Calculated properties

When tetragonal Ba₄Ta₆O₁₃ in I4/mmm is calculated with DFT-r2SCAN, the volume of the unit cell (46 atoms) is 652.3 Å³ and the volume per atom is 14.18 Å³.

When CuAlSe2 in R3m is calculated with DFT (LDA), the volume of the unit cell (hexagonal axes, 12 atoms) is 256.8 Å³.